{"compound": "Li7AuN2", "space_group": "Cmmm", "system": "Si substituting for N, 1 in 12", "method": "DFT-r2SCAN", "net spin magnetic moment per cell [μB]": 0.924, "highest spin magnetic moment among all atomic sites [μB]": 0.100}
{"compound": "SiGe", "space_group": "R3", "system": "neutral germanium vacancy (site 1 of 4), calculated in a cell of 48 atoms", "method": "DFT-r2SCAN", "remark": "doubtful", "net spin magnetic moment per cell [μB]": 0.500, "highest spin magnetic moment among all atomic sites [μB]": 0.055}
{"compound": "4H-SnS2", "system": "substitutional chromium impurity at the tin site, substitution level 1/8", "method": "rVV10", "remark": "doubtful: the cell isn't fully relaxed", "net spin magnetic moment per cell [μB]": 2.069, "highest spin magnetic moment among all atomic sites [μB]": 2.349}
{"compound": "Hf3TiO8", "space_group": "Pm", "system": "substitutional nitrogen impurity at the oxygen site (site 4 of 8), substitution level 1/32", "method": "DFT-r2SCAN", "net spin magnetic moment per cell [μB]": 1, "highest spin magnetic moment among all atomic sites [μB]": 0.683}